Computed values

WAl3 in C2/m was studied in r²SCAN, where its Re εr at 633 nm wavelength equals 21 and its dielectric loss factor ε″ at 633 nm wavelength equals 18.

Within r²SCAN+rVV10, orthorhombic BaCl₂ in Pnma, orthorhombic is found to have a Vzz at the Ba nucleus of -5.61 ×10²¹ V/m², an asymmetry parameter of the electric field gradient at Ba of 0.84, a magnitude of the Ba quadrupole coupling constant of 32.0 MHz and a frequency of the uppermost Ba NQR line of 17.8 MHz.

Within r²SCAN, Ca2Cu2Zn in C2/c is found to have an abs. cross section per particle volume (small sphere in water, 400–700 nm) of 34 μm²/μm³ and an abs. cross section per particle volume (small sphere in water, 700–1350 nm) of 3.8 μm²/μm³.

SrPd2Si in Cmcm was studied in r²SCAN, where its strontium 4d density of states at the Fermi energy per eV per strontium atom equals 0.38, its palladium 4d density of states at the Fermi energy per eV per palladium atom equals 0.19 and its silicon 3p density of states at the Fermi energy per eV per silicon atom equals 0.43.

Ho on K's site in K3(CO3)F in R-3c was studied in HSE06 (remark: further charges may be stable; 4f levels left out), where its (2+/0) transition level above the valence band equals 4.33 eV and its (2+/0) transition level below the conduction band equals 1.54 eV.

Within HSE06, the C–Al complex (C_N–Al_Ga) in α-GaN is found to have a metastable (3+/2+) triple donor level above the valence band of 0.81 eV, a metastable (3+/2+) triple donor level below the conduction band of 2.39 eV, a metastable (+/0) donor level above the valence band of 0.14 eV and a metastable donor ionization energy (+/0) of 3.06 eV.

ScNb(PO4)2(SO4) in Cc was studied in r²SCAN, where its Vzz at the Sc nucleus equals 4.35 ×10²¹ V/m², its asymmetry parameter of the electric field gradient at Sc equals 0.19, its magnitude of the Sc quadrupole coupling constant equals 23.1 MHz, its frequency of the uppermost Sc NQR line equals 4.94 MHz, its Vzz at the Nb nucleus equals -8.07 ×10²¹ V/m² and its asymmetry parameter of the electric field gradient at Nb equals 0.50.

PbMnIrO₆ in P3̄1c, trigonal was studied in HSE06, where its maximum absolute site-projected moment within Mn spheres equals 2.65 Bohr magnetons, its maximum absolute site-projected moment within Ir spheres equals 1.12 Bohr magnetons and its maximum absolute site-projected moment within O spheres equals 0.19 Bohr magnetons.